* monoclinic Y2ScPt6Pd3 (C2/m): LDA (remark: doubtful: it includes the strain energy of another functional's geometry) energy of mixing from YPt2Pd and ScPt2Pd in the P4/mmm structure 9.563 meV/atom
* rhombohedral HgCdTeSe (R3m), vacant Se site (Va_Se), at the allowed chemical potentials that minimize its formation energy: r²SCAN+rVV10 with HSE06 band edges (remark: further charges may be stable) formation energy with Fermi level at valence band top (charge +2) 1.19 eV, formation energy with Fermi level at valence band top (charge 0) 1.14 eV
* monoclinic Pb2Cd2SSe3 (Cm): GW (G₀W₀@r²SCAN) calculated band gap 0.99 eV
* RuIr3Ga4 (I4/mmm): r2SCAN interband ε2 (3 eV) 11, interband ε2 (5 eV) 7.0
* Hf2ZrSnSe8 (P3m1): r²SCAN+D3(BJ)-ATM lowest optical phonon at the zone centre (negative if imaginary) 14.12 cm⁻¹, mean electronic relative permittivity 9.332, long-wavelength refractive index (mean over directions) 3.055
* triclinic NiGa2Te4 (P1): r²SCAN+rVV10 states at the Fermi level per eV per atom of its element (Ni 3d) 0.30, states at the Fermi level per eV per atom of its element (Ga 4s) 0.004, states at the Fermi level per eV per atom of its element (Ga 4p) 0.020, states at the Fermi level per eV per atom of its element (Te 5s) 0.003, states at the Fermi level per eV per atom of its element (Te 5p) 0.075
* Tutton salt Tl2Mn(SO4)2·6H2O: r²SCAN+U+rVV10 electron mass (at 3° from a) 0.67 m_e, electron mass (at 3° from the normal to the ab plane) 0.88 m_e, electron mass (along b) 1.9 m_e
* orthorhombic Zr2CN (Pmmm), (3+3) SL: r2SCAN volume 12.6 Å³/atom